Calculated properties

Within r2SCAN+rVV10, CoAu₂(CN)₈·8H₂O (space group P-1, No. 2) is found to have an effective density of states at the valence band edge at 300 K of 9.8e+20 cm⁻³, a VB1–VB2 splitting in the spin channel of the VBM of 0.02 eV and an absolute energy difference between the majority- and minority-spin VBMs of 0.63 eV.
Within r²SCAN, Y6AmO12 (space group R-3) is found to have an effective density of states at the valence band edge at 300 K of 6.4e+20 cm⁻³, a VB1–VB2 splitting in the spin channel of the VBM of 0.00 eV and an absolute energy difference between the majority- and minority-spin VBMs of 0.21 eV.
CrV(P₂O₇)₂ (space group P1, No. 1) was studied in r2SCAN+U, where its effective density of states at the valence band edge at 300 K equals 1.6e+20 cm⁻³, its VB1–VB2 splitting in the spin channel of the VBM equals 0.23 eV and its absolute energy difference between the majority- and minority-spin VBMs equals 0.97 eV.
NaCrF₆ (space group Pnma, No. 62) was studied in r2SCAN+U, where its effective density of states at the valence band edge at 300 K equals 2.4e+21 cm⁻³, its VB1–VB2 splitting in the spin channel of the VBM equals 0.00 eV and its absolute energy difference between the majority- and minority-spin VBMs equals 1.11 eV.
Rb₂HgAcF₈ (space group P-1, No. 2) was studied in r²SCAN, where its effective density of states at the valence band edge at 300 K equals 1.1e+21 cm⁻³, its VB1–VB2 splitting in the spin channel of the VBM equals 0.24 eV and its absolute energy difference between the majority- and minority-spin VBMs equals 0.21 eV.
Na₂NiMn₂O₆ (space group C2/m, No. 12) was studied in r2SCAN+U, where its effective density of states at the valence band edge at 300 K equals 4.3e+20 cm⁻³, its VB1–VB2 splitting in the spin channel of the VBM equals 0.16 eV and its absolute energy difference between the majority- and minority-spin VBMs equals 0.54 eV.
Within r2SCAN+rVV10, C₄H₈CaO₁₀P₂ (space group P2/c, No. 13) is found to have an effective density of states at the valence band edge at 300 K of 2.7e+21 cm⁻³ and an E(VB) − E(VB−1) of 0.00 eV.
AmSn3I8 (space group P3m1) was studied in r2SCAN+rVV10, where its effective density of states at the valence band edge at 300 K equals 6.8e+19 cm⁻³, its VB1–VB2 splitting in the spin channel of the VBM equals 0.00 eV and its absolute energy difference between the majority- and minority-spin VBMs equals 1.67 eV.